Computed values

Calculations on Cu₂C₅NH₄SCl (space group Pc) with r²SCAN yield a maximum thickness-shear electromechanical coupling coefficient k² of 4.1 %, a thin-film piezo coefficient e31f (max.) of 0.27 C/m2 and a max. energy harvesting FoM of 1.3 GPa.
Calculations on LiBiCoF₆ (space group P-31c) with r²SCAN+U yield a Néel temperature of 1.6 K, a T_MF of 2.2 K, a Θ_CW of -2.4 K, a magnon bandwidth W of 0.48 meV, a maximum magnon velocity of 0.27 km/s and a min. magnon speed of 0.21 km/s.
Calculations on Tb₂In₃Sn₃ (space group Pmmm) with r²SCAN+rVV10 yield a cell volume per atom of 24.8 A^3/atom.
Calculations on a neutral zirconium self-interstitial in YZrP₂ (space group R-3m) (periodic cell with 28 atoms) with GGA-PBEsol yield a DOS within ~0.4 eV of E_F of 0.387 states/eV per atom.
With r²SCAN, we obtain for TiNiAs (space group P-62m) an average spin moment per Ti atom including induced moments of 0.72 μB.
Calculations on BaP₁₅ (space group P-1) (at 600 kelvin) with r²SCAN+rVV10 yield a median free path of the heat carriers of 14 nm, a v_median of heat-carrying phonons of 2.6 km/s and a median τ of heat-carrying phonons of 5.8 ps.
Calculations on Ca₃Cd₃CoO₈ (space group R-3m) with r²SCAN+U yield a shortest Co–O bond length of 1.94 Å, a shortest Ca–O bond length of 2.32 Å and a shortest Cd–O bond length of 2.33 Å.
With GFN1-xTB (tight binding), we obtain for rhombohedral WS₂ (-2.4% [1-100] uniaxial strain, lateral dimensions fixed) (remark: doubtful: it relaxed to a cell whose proportions differ from the given one's by over 8%) a wavenumber of the lowest-lying optical phonon at the Brillouin zone centre (negative if imaginary) of 310.7 cm^-1.
Calculations on SnZrCl6 (space group R-3) (+1.6% uniaxial strain along [0001], other dimensions held) with GGA-PBEsol yield a total energy per atom referenced to zero strain of 0.640 meV per atom and a uniaxial normal stress (compression negative) of 0.461 GPa.
Calculations on CdSnAsP (space group I2₁2₁2₁) with r²SCAN + spin-orbit coupling (remark: The undoped crystal's own electrons and holes change the coefficient by 10 μV/K or more up to 10¹⁸ per cm³ at 600 K and up to 10¹⁹ at 900 K, and the second set's often at heavier doping and lower temperature too. Those values, of which some even have their sign reversed, hang on the gap, and on giving electrons and holes the same relaxation time. r2SCAN usually makes a gap too narrow. HSE06 gives these bands a gap of 0.75 eV) yield a S_a (undoped, 300 K) of -512 μV K⁻¹, a S_a (undoped, 600 K) of -247 μV K⁻¹, a S_a (undoped, 900 K) of -156 μV K⁻¹, an intrinsic b-axis thermopower at 300 K of -526 μV K⁻¹, an intrinsic b-axis thermopower at 600 K of -250 μV K⁻¹ and an intrinsic b-axis thermopower at 900 K of -155 μV K⁻¹.
Calculations on NaYCu₂Sb₂ (space group P-3m1) with HSE yield a calculated E_g (with SOC) of 0.00 eV.
Calculations on the vacancy-oxygen pair (V_C–O_C) in 4H-SiC with r²SCAN yield a (+4/+2) charge transition level above the VBM of -0.12 eV, a (+2/+1) charge transition level above the VBM of 0.86 eV, a (+1/0) charge transition level above the VBM of 1.31 eV and a (0/-1) charge transition level above the VBM of 2.54 eV.